BLYP predicts that TiRu7 (space group Fm-3m) has a formation energy of -0.09 eV per atom.
SCAN gives rutile (TiO2) a formation energy of -3.36 eV per atom. As measured, it has a formation enthalpy of -218 kcal/mol (rutile, 298 K).
BLYP gives Pt5Se4 (space group P21/c) a formation energy of -0.31 eV per atom. Measurements on it find a formation enthalpy of -265.4 kJ/mol (298 K).
r²SCAN predicts that RuMg3Er2 (space group P4/mmm, #123) has a formation energy of -0.27 eV per atom.
r²SCAN gives Hf2Ti2N3 (space group C2/m) a formation energy of -1.75 eV per atom.
MACE-MPA-0 (machine-learned potential) gives cubic antiperovskite Sr3SiO (space group Pm-3m) a formation energy of -1.35 eV per atom.
r²SCAN gives Ti2NiPtSn2 (space group Pm) a formation energy of -0.74 eV per atom.
PBEsol gives AgSnGe (space group F-43m, #216) a formation energy of 0.14 eV per atom.